Computed values

Calculations on C₄W₉ (space group R32, no. 155) with r2SCAN meta-GGA yield a total magnetic moment of 0.00 μB/formula unit.
With r2SCAN meta-GGA, we obtain for Fe₄ScTa (space group F-43m, no. 216) a net magnetic moment of 7.3 μB/formula unit.
With r²SCAN+rVV10, we obtain for Mn₂Rh₂S₅ (space group Pbcn, no. 60) a total magnetic moment of 0.00 μB/formula unit.
Calculations on As₂Ca₃Cd₂Se₂ (space group Pnnm, no. 58) with r2SCAN meta-GGA yield a net moment per formula unit of 0.00 μB.
With r2SCAN meta-GGA, we obtain for NaS₂Yb (space group R-3m, no. 166) a total spin moment per formula unit of 0.00 μB.
With r2SCAN meta-GGA, we obtain for LaLi₃Np₂S₆ (space group C2/m, no. 12) a net magnetisation per formula unit of 0.00 μB.
With PBEsol+U, we obtain for Ca₂FeO₃ (space group P-3m1, no. 164) a total spin moment of 4.00 μB per formula unit.
Calculations on CoSiV (space group P-62m, no. 189) with DFT (PBEsol) yield a net moment per formula unit of 0.13 μB.
With r2SCAN meta-GGA, we obtain for As₂BeMn₂ (space group P4₂/nmc, no. 137) a magnetic moment of 0.00 μB per formula unit.
Calculations on Cs₂Pt (space group P6₃/mmc, no. 194) with r²SCAN+rVV10 yield a magnetic moment of 0.00 μB per formula unit.
With r2SCAN meta-GGA, we obtain for N₄Sc₂W (space group Pmma, no. 51) a net moment per formula unit of 0.00 μB.
Calculations on Nb2Fe3Co (space group P63/mmc) with PBEsol+SOC yield a total spin moment of 2.24 μB/formula unit.
With r²SCAN+rVV10, we obtain for Y2GeI2 (space group R-3m) a total spin moment of 0.00 μB per formula unit.
Calculations on TcRu2B5 (space group P-6m2) with B3LYP yield a total spin moment of 0.00 μB per formula unit.
With r2SCAN meta-GGA, we obtain for O₆Sn₂Zr (space group P-31m, no. 162) a total magnetic moment of 0.00 μB per formula unit.
With DFT-LDA, we obtain for Co5Ni2Si2Ge2 (space group P3m1) a magnetic moment of 0.00 μB/formula unit.
Calculations on Li3Ga2 (space group R-3m) with r2SCAN meta-GGA yield a magnetic moment per formula unit of 0.00 μB.
Calculations on Na2TlBi5 (space group I4/mmm) with r2SCAN meta-GGA yield a net magnetic moment of 0.00 μB per formula unit.
With r2SCAN meta-GGA, we obtain for Zn2SnGeP4 (space group I-4) a total spin moment of 0.00 μB/formula unit.
Calculations on GeLi₂S₄Sr (space group I-42m, no. 121) with r2SCAN meta-GGA yield a total magnetic moment of 0.00 μB/formula unit.
With r²SCAN+U, we obtain for BaCoO₅Ru (space group P-1, no. 2) a net moment per formula unit of 1.00 μB.
Calculations on O₆Ru₂W (space group P2₁/c, no. 14) with r2SCAN meta-GGA (remark: the magnetic order is undecided) yield a net magnetisation per formula unit of 0.00 μB.
With r²SCAN+U, we obtain for CaF₆Mo (space group R-3, no. 148) (remark: the magnetic order is undecided) a total magnetic moment of 2.0 μB/formula unit.
With r2SCAN meta-GGA, we obtain for Cs3MnBr5 (space group I4/mcm) (remark: the magnetic order is undecided) a net moment per formula unit of 0.00 μB.